Computed values

- Sr₃Ni₂Zn₂P₄ (P-3m1): r2SCAN meta-GGA G 46.6 GPa, E 117 GPa, transverse contraction ratio 0.25, mass per unit volume 4.78 g/cm3, incompressibility K 77.3 GPa, universal anisotropy index (5G_V/GR + KV/KR − 6) 0.15
- SrHfF6 (P21/c): r2SCAN meta-GGA G 17.7 GPa, E 47.7 GPa, transverse contraction ratio 0.35, mass per unit volume 4.93 g/cm3, incompressibility K 50.0 GPa, universal anisotropy index (5G_V/GR + KV/KR − 6) 3.7
- YPd₅Si (P4/mmm): r2SCAN meta-GGA G 60.1 GPa, E 160 GPa, transverse contraction ratio 0.33, mass per unit volume 9.44 g/cm3, incompressibility K 154 GPa, universal anisotropy index (5G_V/GR + KV/KR − 6) 0.48
- La₂Ni₂Zn (Immm): r²SCAN+rVV10 G 21 GPa, E 58 GPa
- Ni₂MnTiO₆ (R3): r²SCAN+U G 104 GPa, E 268 GPa
- Ba₂Mg₂Al₁₅ (R-3m): r2SCAN meta-GGA G 34.0 GPa, E 86.0 GPa, transverse contraction ratio 0.26, mass per unit volume 3.17 g/cm3, incompressibility K 60.7 GPa, universal anisotropy index (5G_V/GR + KV/KR − 6) 0.20
- Na₂CdSnS₄ (I-4): r2SCAN meta-GGA G 9 GPa, E 24 GPa
- MgHg₂S₃ (Imm2): r²SCAN+rVV10 G 15.3 GPa, E 42.4 GPa, transverse contraction ratio 0.38, mass per unit volume 5.90 g/cm3, incompressibility K 61.2 GPa, universal anisotropy index (5G_V/GR + KV/KR − 6) 1.4